Calculated properties

- Cs3Sb2 in C2/c: r2SCAN+rVV10 plasma frequency ωp 0.67 eV, square root of the mean-square Fermi velocity 1.16 ×10⁵ m/s, product of resistivity and mean free path 135 ×10⁻¹⁶ Ω m², lowest plasma frequency ωp 0.51 eV, Drude plasma energy (maximum over directions) 0.81 eV, electrical resistivity times electron mean free path (ρ·λ) for transport along the best axis 93.7 ×10⁻¹⁶ Ω m²
- Hf8RhCu3 in P4/mmm: r2SCAN meta-GGA plasma frequency ωp 3.31 eV, square root of the mean-square Fermi velocity 4.21 ×10⁵ m/s, product of resistivity and mean free path 19.8 ×10⁻¹⁶ Ω m², lowest plasma frequency ωp 1.80 eV, Drude plasma energy (maximum over directions) 3.85 eV, electrical resistivity times electron mean free path (ρ·λ) for transport along the best axis 14.6 ×10⁻¹⁶ Ω m²
- HfBi2 in Pnnm: r2SCAN+rVV10 plasma frequency ωp 1.67 eV, square root of the mean-square Fermi velocity 3.62 ×10⁵ m/s, product of resistivity and mean free path 70.3 ×10⁻¹⁶ Ω m², lowest plasma frequency ωp 1.36 eV, Drude plasma energy (maximum over directions) 1.94 eV, electrical resistivity times electron mean free path (ρ·λ) for transport along the best axis 54.5 ×10⁻¹⁶ Ω m²
- La3Pd2Cu in P21/m: r2SCAN meta-GGA plasma frequency ωp 2.55 eV, square root of the mean-square Fermi velocity 2.90 ×10⁵ m/s, product of resistivity and mean free path 23.9 ×10⁻¹⁶ Ω m², lowest plasma frequency ωp 2.36 eV, Drude plasma energy (maximum over directions) 2.83 eV, electrical resistivity times electron mean free path (ρ·λ) for transport along the best axis 19.9 ×10⁻¹⁶ Ω m²
- AgZn2MnS4 in I-42m: r2SCAN meta-GGA plasma frequency ωp 2.09 eV, square root of the mean-square Fermi velocity 3.09 ×10⁵ m/s, product of resistivity and mean free path 37.5 ×10⁻¹⁶ Ω m², lowest plasma frequency ωp 1.66 eV, Drude plasma energy (maximum over directions) 2.28 eV, electrical resistivity times electron mean free path (ρ·λ) for transport along the best axis 31.6 ×10⁻¹⁶ Ω m²
- TaVWMo3 in P21/m: r2SCAN meta-GGA plasma frequency ωp 6.45 eV, square root of the mean-square Fermi velocity 7.06 ×10⁵ m/s, product of resistivity and mean free path 8.95 ×10⁻¹⁶ Ω m², lowest plasma frequency ωp 6.15 eV, Drude plasma energy (maximum over directions) 6.99 eV, electrical resistivity times electron mean free path (ρ·λ) for transport along the best axis 7.69 ×10⁻¹⁶ Ω m²
- AcMg2Pt in Cmcm: r2SCAN meta-GGA plasma frequency ωp 3.30 eV, square root of the mean-square Fermi velocity 4.72 ×10⁵ m/s, product of resistivity and mean free path 23.0 ×10⁻¹⁶ Ω m², lowest plasma frequency ωp 2.21 eV, Drude plasma energy (maximum over directions) 4.26 eV, electrical resistivity times electron mean free path (ρ·λ) for transport along the best axis 14.9 ×10⁻¹⁶ Ω m²
- Co2Al3 in I4/mmm: r2SCAN meta-GGA plasma frequency ωp 3.71 eV, square root of the mean-square Fermi velocity 5.06 ×10⁵ m/s, product of resistivity and mean free path 20.5 ×10⁻¹⁶ Ω m², lowest plasma frequency ωp 1.48 eV, Drude plasma energy (maximum over directions) 4.43 eV, electrical resistivity times electron mean free path (ρ·λ) for transport along the best axis 15.1 ×10⁻¹⁶ Ω m²
- cubic double perovskite NaBa2OsO6: r2SCAN meta-GGA plasma frequency ωp 1.13 eV, square root of the mean-square Fermi velocity 1.51 ×10⁵ m/s, product of resistivity and mean free path 67.9 ×10⁻¹⁶ Ω m², spin polarisation of the current 99 %
- NiTeS2 in R-3m: r2SCAN meta-GGA plasma frequency ωp 3.63 eV, square root of the mean-square Fermi velocity 4.66 ×10⁵ m/s, product of resistivity and mean free path 18.9 ×10⁻¹⁶ Ω m², lowest plasma frequency ωp 3.17 eV, Drude plasma energy (maximum over directions) 3.85 eV, electrical resistivity times electron mean free path (ρ·λ) for transport along the best axis 17.7 ×10⁻¹⁶ Ω m²
- LaAgZn3 in Cmcm: r2SCAN meta-GGA plasma frequency ωp 3.95 eV, square root of the mean-square Fermi velocity 3.93 ×10⁵ m/s, product of resistivity and mean free path 14.1 ×10⁻¹⁶ Ω m², lowest plasma frequency ωp 3.33 eV, Drude plasma energy (maximum over directions) 4.50 eV, electrical resistivity times electron mean free path (ρ·λ) for transport along the best axis 10.4 ×10⁻¹⁶ Ω m²
- Mg4Zn3 in I4/mmm: r2SCAN meta-GGA plasma frequency ωp 7.96 eV, square root of the mean-square Fermi velocity 12.0 ×10⁵ m/s, product of resistivity and mean free path 9.77 ×10⁻¹⁶ Ω m², lowest plasma frequency ωp 7.67 eV, Drude plasma energy (maximum over directions) 8.10 eV, electrical resistivity times electron mean free path (ρ·λ) for transport along the best axis 9.54 ×10⁻¹⁶ Ω m²
- La2Cu3Zn5 in P-4m2: r2SCAN meta-GGA plasma frequency ωp 4.11 eV, square root of the mean-square Fermi velocity 4.03 ×10⁵ m/s, product of resistivity and mean free path 13.0 ×10⁻¹⁶ Ω m², lowest plasma frequency ωp 3.14 eV, Drude plasma energy (maximum over directions) 4.52 eV, electrical resistivity times electron mean free path (ρ·λ) for transport along the best axis 10.5 ×10⁻¹⁶ Ω m²
- Ta3V2Ru in P4/mmm: r2SCAN meta-GGA plasma frequency ωp 5.61 eV, square root of the mean-square Fermi velocity 4.56 ×10⁵ m/s, product of resistivity and mean free path 7.74 ×10⁻¹⁶ Ω m², lowest plasma frequency ωp 4.01 eV, Drude plasma energy (maximum over directions) 6.26 eV, electrical resistivity times electron mean free path (ρ·λ) for transport along the best axis 6.11 ×10⁻¹⁶ Ω m²
- Y4Mo2Al3C3 in C2/c: r2SCAN meta-GGA plasma frequency ωp 2.71 eV, square root of the mean-square Fermi velocity 3.33 ×10⁵ m/s, product of resistivity and mean free path 23.7 ×10⁻¹⁶ Ω m², lowest plasma frequency ωp 1.61 eV, Drude plasma energy (maximum over directions) 3.24 eV, electrical resistivity times electron mean free path (ρ·λ) for transport along the best axis 17.3 ×10⁻¹⁶ Ω m²
- Fe4Pd15Zn in P4/mmm: r2SCAN meta-GGA plasma frequency ωp 5.02 eV, square root of the mean-square Fermi velocity 4.80 ×10⁵ m/s, product of resistivity and mean free path 12.6 ×10⁻¹⁶ Ω m², lowest plasma frequency ωp 4.90 eV, Drude plasma energy (maximum over directions) 5.08 eV, electrical resistivity times electron mean free path (ρ·λ) for transport along the best axis 11.8 ×10⁻¹⁶ Ω m²
- MnTi4Te8 in C2/m: r2SCAN+rVV10 plasma frequency ωp 1.59 eV, square root of the mean-square Fermi velocity 2.37 ×10⁵ m/s, product of resistivity and mean free path 52.7 ×10⁻¹⁶ Ω m², lowest plasma frequency ωp 1.03 eV, Drude plasma energy (maximum over directions) 1.83 eV, electrical resistivity times electron mean free path (ρ·λ) for transport along the best axis 41.9 ×10⁻¹⁶ Ω m²
- Ca2GaGe in Amm2: r2SCAN meta-GGA plasma frequency ωp 2.61 eV, square root of the mean-square Fermi velocity 5.07 ×10⁵ m/s, product of resistivity and mean free path 38.1 ×10⁻¹⁶ Ω m², lowest plasma frequency ωp 1.27 eV, Drude plasma energy (maximum over directions) 3.99 eV, electrical resistivity times electron mean free path (ρ·λ) for transport along the best axis 16.8 ×10⁻¹⁶ Ω m²
- ZrIn2Al in P4/mmm: r2SCAN meta-GGA plasma frequency ωp 5.68 eV, square root of the mean-square Fermi velocity 7.34 ×10⁵ m/s, product of resistivity and mean free path 12.6 ×10⁻¹⁶ Ω m², lowest plasma frequency ωp 5.23 eV, Drude plasma energy (maximum over directions) 5.89 eV, electrical resistivity times electron mean free path (ρ·λ) for transport along the best axis 12.6 ×10⁻¹⁶ Ω m²
- CuAu6Zn5 in Cmmm: r2SCAN meta-GGA plasma frequency ωp 8.78 eV, square root of the mean-square Fermi velocity 13.5 ×10⁵ m/s, product of resistivity and mean free path 8.86 ×10⁻¹⁶ Ω m², lowest plasma frequency ωp 8.57 eV, Drude plasma energy (maximum over directions) 8.89 eV, electrical resistivity times electron mean free path (ρ·λ) for transport along the best axis 8.66 ×10⁻¹⁶ Ω m²
- SrLa2B18 in P4/mmm: r2SCAN meta-GGA plasma frequency ωp 4.43 eV, square root of the mean-square Fermi velocity 9.16 ×10⁵ m/s, product of resistivity and mean free path 23.1 ×10⁻¹⁶ Ω m², lowest plasma frequency ωp 3.60 eV, Drude plasma energy (maximum over directions) 4.80 eV, electrical resistivity times electron mean free path (ρ·λ) for transport along the best axis 19.9 ×10⁻¹⁶ Ω m²
- TaNb2C3 in C2/m: r2SCAN meta-GGA plasma frequency ωp 6.68 eV, square root of the mean-square Fermi velocity 7.82 ×10⁵ m/s, product of resistivity and mean free path 8.90 ×10⁻¹⁶ Ω m², lowest plasma frequency ωp 6.37 eV, Drude plasma energy (maximum over directions) 6.90 eV, electrical resistivity times electron mean free path (ρ·λ) for transport along the best axis 8.38 ×10⁻¹⁶ Ω m²
- Ir2B in P63/mmc: r2SCAN meta-GGA plasma frequency ωp 7.59 eV, square root of the mean-square Fermi velocity 6.66 ×10⁵ m/s, product of resistivity and mean free path 6.07 ×10⁻¹⁶ Ω m², lowest plasma frequency ωp 6.11 eV, Drude plasma energy (maximum over directions) 8.24 eV, electrical resistivity times electron mean free path (ρ·λ) for transport along the best axis 5.26 ×10⁻¹⁶ Ω m²
- Pd2AgSb2 in C2/m: r2SCAN meta-GGA plasma frequency ωp 4.93 eV, square root of the mean-square Fermi velocity 7.48 ×10⁵ m/s, product of resistivity and mean free path 16.3 ×10⁻¹⁶ Ω m², lowest plasma frequency ωp 4.15 eV, Drude plasma energy (maximum over directions) 5.43 eV, electrical resistivity times electron mean free path (ρ·λ) for transport along the best axis 14.3 ×10⁻¹⁶ Ω m²
- Ag5Ga7 in C2/m: r2SCAN meta-GGA plasma frequency ωp 5.62 eV, square root of the mean-square Fermi velocity 8.46 ×10⁵ m/s, product of resistivity and mean free path 14.3 ×10⁻¹⁶ Ω m², lowest plasma frequency ωp 4.76 eV, Drude plasma energy (maximum over directions) 6.71 eV, electrical resistivity times electron mean free path (ρ·λ) for transport along the best axis 10.6 ×10⁻¹⁶ Ω m²
- Nb2IrGa3 in P63/mmc: r2SCAN meta-GGA plasma frequency ωp 2.81 eV, square root of the mean-square Fermi velocity 3.54 ×10⁵ m/s, product of resistivity and mean free path 23.5 ×10⁻¹⁶ Ω m², lowest plasma frequency ωp 2.60 eV, Drude plasma energy (maximum over directions) 3.20 eV, electrical resistivity times electron mean free path (ρ·λ) for transport along the best axis 17.5 ×10⁻¹⁶ Ω m²
- Pt7Ge in Fm-3m: r2SCAN meta-GGA plasma frequency ωp 4.35 eV, square root of the mean-square Fermi velocity 3.12 ×10⁵ m/s, product of resistivity and mean free path 8.69 ×10⁻¹⁶ Ω m²
- Ti6PtBi2 in P-62m: r2SCAN meta-GGA plasma frequency ωp 1.67 eV, square root of the mean-square Fermi velocity 1.82 ×10⁵ m/s, product of resistivity and mean free path 36.2 ×10⁻¹⁶ Ω m², lowest plasma frequency ωp 1.21 eV, Drude plasma energy (maximum over directions) 2.33 eV, electrical resistivity times electron mean free path (ρ·λ) for transport along the best axis 18.6 ×10⁻¹⁶ Ω m²
- Ta3Pt4 in I4/mmm: r2SCAN meta-GGA plasma frequency ωp 4.21 eV, square root of the mean-square Fermi velocity 5.31 ×10⁵ m/s, product of resistivity and mean free path 15.3 ×10⁻¹⁶ Ω m², lowest plasma frequency ωp 2.83 eV, Drude plasma energy (maximum over directions) 4.75 eV, electrical resistivity times electron mean free path (ρ·λ) for transport along the best axis 12.3 ×10⁻¹⁶ Ω m²
- Ca2Zn2Al in C2/m: r2SCAN meta-GGA plasma frequency ωp 3.84 eV, square root of the mean-square Fermi velocity 4.98 ×10⁵ m/s, product of resistivity and mean free path 17.6 ×10⁻¹⁶ Ω m², lowest plasma frequency ωp 2.82 eV, Drude plasma energy (maximum over directions) 4.87 eV, electrical resistivity times electron mean free path (ρ·λ) for transport along the best axis 11.1 ×10⁻¹⁶ Ω m²
- RhIrPt2 in P4mm: r2SCAN meta-GGA plasma frequency ωp 7.23 eV, square root of the mean-square Fermi velocity 5.07 ×10⁵ m/s, product of resistivity and mean free path 5.21 ×10⁻¹⁶ Ω m², lowest plasma frequency ωp 6.37 eV, Drude plasma energy (maximum over directions) 7.62 eV, electrical resistivity times electron mean free path (ρ·λ) for transport along the best axis 4.57 ×10⁻¹⁶ Ω m²
- Ba2Au3Ga4Sb in P-4m2: r2SCAN meta-GGA plasma frequency ωp 3.40 eV, square root of the mean-square Fermi velocity 5.62 ×10⁵ m/s, product of resistivity and mean free path 25.0 ×10⁻¹⁶ Ω m², lowest plasma frequency ωp 1.72 eV, Drude plasma energy (maximum over directions) 3.99 eV, electrical resistivity times electron mean free path (ρ·λ) for transport along the best axis 18.6 ×10⁻¹⁶ Ω m²